## C9H7FN2O (space group No. 19)
r2SCAN+rVV10 results
convex hull distance ΔE_hull: 292 meV/atom
cohesive energy of the solid: 5.15 eV per atom
density ρ: 1.61 g/cm3

## GeSSe (space group No. 25)
r2SCAN+rVV10 results
bulk-to-shear modulus ratio: 2.17
longitudinal elastic wave velocity (vl): 3.41 km s⁻¹
transverse sound velocity: 1.82 km s⁻¹
average elastic wave velocity vm: 2.04 km s⁻¹
Debye temperature TD: 209 K
minimum lattice contribution to the thermal conductivity: 0.47 W/mK

## SrPt3In2 (space group P6/mmm)
HISS results
calculated band-gap energy: 0.00 eV

## SrAgPdSi2 (space group I-4m2)
HSE06 hybrid DFT results
lowest zone-centre optic mode frequency (negative when imaginary): 87.85 1/cm